Compound, Space group, Theory, Calculated smallest direct gap [eV]
(NH4)3PbBiGe2Te4F4, R3m, hybrid DFT (HSE06), 1.36